Crystal, Space group, System, Method, MFA Curie temperature from a fit to different magnetic orderings [K]
Mn2O3, #9, transition: Curie, "r2SCAN+U fit to orders, mean field", 240
CdZnCr4Se8, #216, -, "r2SCAN fit to orders, mean field", 247
CrTeI, I41md, transition: Curie, "r2SCAN+rVV10 fit to orders, mean field", 523
TlCr5Se8, #12, -, "r2SCAN fit to orders, mean field", 259
Cr2S2BrCl, #156, transition: Curie, "r2SCAN+rVV10 fit to orders, mean field", 562